Simulation summary

Formula & Space group & Method & Result \\
\hline
tetragonal Zr$_4$ZnGa & P4/mcc, No. 124 & PBEsol & conventional cell volume (Z = 2) 234.3 Å³ \\
triclinic In$_{17}$ZrSe$_{27}$ & P1, No. 1 & r2SCAN+rVV10 & unit cell volume 1169 Å³; number of atoms in the cell 45; volume per atom 25.98 Å³ \\
monoclinic FrAgCu$_2$Se$_2$ & C2/m, No. 12 & r2SCAN+rVV10 & volume of the unit cell (Z = 2) 369.6 Å³; volume per atom 30.80 Å³ \\
PbCd4Se5 & I-4 & r2SCAN-L & cell volume V (Z = 2) 623.2 Å³ \\
orthorhombic CaSrTi$_2$O$_6$ & Pmm2, No. 25 & MACE-MPA-0 (machine-learned potential) & conventional cell volume 122.5 Å³; number of formula units Z 1; volume per atom 12.25 Å³ \\
monoclinic NSe$_2$Br$_3$ & C2, No. 5 & r2SCAN+D4 & unit cell volume 346.2 Å³; number of formula units Z 2 \\
Ba3AlS4Cl & Pnma & r2SCAN & cell volume (Z = 4) 1004 Å³ \\
Cu2ZnCdV2O8 & C2/m & PBEsol & cell volume 322.6 Å³; number of atoms in the cell 28; volume per atom 11.52 Å³ \\
tetragonal BaRhGeSi$_2$ & I4mm, No. 107 & PET-OMat-S (machine-learned potential) & volume of the conventional unit cell 203.5 Å³; number of atoms in the cell 10; volume per atom 20.35 Å³ \\
tetragonal potassium tetrafluoroiodate & I4/mcm, No. 140 & r2SCAN & cell volume (Z = 4) 456.7 Å³ \\
hexagonal VNi$_6$Ge$_6$ & P6/mmm, No. 191 & PBEsol & volume of the unit cell 164.9 Å³; number of atoms in the cell 13 \\
monoclinic Ti$_3$Nb$_2$V$_2$ & C2/m, No. 12 & PBEsol & unit-cell volume (14 atoms) 220.5 Å³ \\
rhombohedral ScAlCO & R$\bar{3}$m, No. 166 & r2SCAN+rVV10 & unit-cell volume (hexagonal axes, Z = 6) 277.2 Å³ \\
orthorhombic AuSnSb$_2$ & Cmmm, No. 65 & LDA & cell volume V (Z = 2) 200.1 Å³ \\
monoclinic Li$_2$HgSiS$_2$Se$_2$ & C2, No. 5 & r2SCAN & conventional cell volume (Z = 2) 355.6 Å³ \\
cubic LiAu$_2$F$_4$ & Fd$\bar{3}$m, No. 227 & SevenNet-l3i5 (machine-learned potential) & cell volume V 882.7 Å³; number of atoms in the cell 56 \\
anti-CdCl2-type cesium oxide & - & r2SCAN+rVV10 & cell volume (hexagonal axes) 287.1 Å³; number of atoms in the cell 9; volume per atom 31.90 Å³ \\
YRu2Si2 & I4/mmm & r2SCAN & unit cell volume (10 atoms) 165.4 Å³ \\
hexagonal BaPtAl$_9$ & P6$_3$/mmc, No. 194 & r2SCAN & unit-cell volume 422.0 Å³; number of formula units Z 2 \\
InTaO4 & Cmmm & r2SCAN+D3(BJ)-ATM & unit cell volume 147.6 Å³; number of atoms in the cell 12 \\
Li5MgIn2 & I4/mmm & r2SCAN & unit cell volume 301.8 Å³; number of formula units Z 2; volume per atom 18.86 Å³ \\
rhombohedral lithium bismuthate & R3c, No. 161 & PBEsol & unit-cell volume (hexagonal axes, 30 atoms) 349.1 Å³ \\
monoclinic Sr$_4$CrFeO$_6$ & C2/m, No. 12 & MACE-MPA-0 (machine-learned potential) & cell volume V 375.3 Å³; number of atoms in the cell 24 \\
trigonal PbGe$_2$C & P3m1, No. 156 & r2SCAN+rVV10 & unit cell volume 79.95 Å³; number of atoms in the cell 4 \\
monoclinic CaH$_4$O$_2$Cl$_2$ & C2/m, No. 12 & WC & conventional cell volume 296.9 Å³; number of atoms in the cell 18; volume per atom 16.50 Å³ \\
TiCuAg2 & P4/nmm & r2SCAN & cell volume 378.5 Å³; number of atoms in the cell 24 \\
WTiSiGe3 & Amm2 & PBEsol & conventional cell volume 177.3 Å³; number of formula units Z 2 \\
cubic MoRuSi & F$\bar{4}$3m, No. 216 & MACE-MPA-0 (machine-learned potential) & conventional cell volume 198.9 Å³; number of atoms in the cell 12 \\
MgAgAs-type hafnium nickel tin & - & LDA & volume of the unit cell (Z = 4) 214.2 Å³ \\
Hf4SiC2 & Cmcm & r2SCAN & unit cell volume (28 atoms) 431.8 Å³ \\
trigonal lanthanum scandate & P3m1, No. 156 & WC & cell volume 68.02 Å³; number of atoms in the cell 5 \\
orthorhombic SrCaRhAgN & Pmmm, No. 47 & r2SCAN+SOC & volume of the unit cell (5 atoms) 103.5 Å³; volume per atom 20.70 Å³ \\